Crystal; Space group; Theory; Remark; Result
ZrSeTe; C2/m; optB88-vdW; -; cell volume V (12 atoms) 352.9 Å³
BaCdPt₂In; No. 22; OFR2; -; cell volume V (20 atoms) 469.4 Å³
hafnium titanate (HfTiO₄); No. 7; SevenNet-l3i5 (machine-learned potential); doubtful; "cell volume V (12 atoms) 136.2 Å³; volume per atom 11.35 Å³"
NiRhBe2; Fm-3m; r²SCAN; -; "cell volume V (16 atoms) 153.9 Å³; volume per atom 9.620 Å³"
Yb₂FeH₆; No. 225; r²SCAN; -; cell volume V (36 atoms) 319.0 Å³
Cu₂NS₄; No. 12; r2SCAN+rVV10; -; cell volume V (112 atoms) 1921 Å³
CrPt6Mn; P4/mmm; revTPSS; -; "cell volume V 115.9 Å³; number of formula units Z 1; volume per atom 14.49 Å³"
Re₃Al₅; No. 65; SevenNet-0 (machine-learned potential); doubtful: it relaxed to a cell whose proportions differ from the given one's by over 8%; "cell volume V 233.2 Å³; number of formula units Z 2"
Hg2Tl7; C2/m; r2SCAN+rVV10; -; "cell volume V 511.2 Å³; number of formula units Z 2"
TiAl₂; No. 63; HSE06; -; "cell volume V 191.7 Å³; number of formula units Z 4"
RbLaV2O6; Fm-3m; r²SCAN; -; cell volume V (Z = 4) 459.1 Å³
TiCuSi; No. 129; r²SCAN; -; cell volume V (6 atoms) 82.38 Å³
Ti₂Ta; No. 191; r2SCAN+rVV10; -; "cell volume V 52.50 Å³; number of atoms in the cell 3; volume per atom 17.50 Å³"
HfPtNi₂Si₄; No. 6; PET-OMat-S (machine-learned potential); -; "cell volume V 117.7 Å³; number of formula units Z 1; volume per atom 14.72 Å³"
Cs₂ThSnS₄; No. 10; PBEsol; -; "cell volume V 243.8 Å³; number of formula units Z 1; volume per atom 30.48 Å³"
BaCaTiO₄; No. 107; SevenNet-l3i5 (machine-learned potential); -; "cell volume V 201.1 Å³; number of atoms in the cell 14"
barium yttrium oxide (BaY₂O₄); No. 227; PBEsol; -; "cell volume V 964.9 Å³; number of atoms in the cell 56"
In₂AlP₂As; No. 156; PBEsol; -; "cell volume V 147.1 Å³; number of formula units Z 1"
Ga₃SiCN₃; No. 6; PET-OMat-S (machine-learned potential); -; "cell volume V 90.78 Å³; number of atoms in the cell 8; volume per atom 11.35 Å³"
RbScF₄; No. 59; r2SCAN+rVV10; -; "cell volume V 386.6 Å³; number of atoms in the cell 24; volume per atom 16.11 Å³"
indium(III) phosphide (InP); No. 194; PBEsol; -; "cell volume V 82.64 Å³; number of formula units Z 2; volume per atom 20.66 Å³"
LuCO3(OH); C2/m; r2SCAN+D4; -; "cell volume V 379.4 Å³; number of formula units Z 4; volume per atom 13.55 Å³"
LiSi2Sb3; Imm2; HISS; -; "cell volume V 327.5 Å³; number of atoms in the cell 12"
RbNaNpCl6; P-31c; r2SCAN+U; -; cell volume V (Z = 2) 616.5 Å³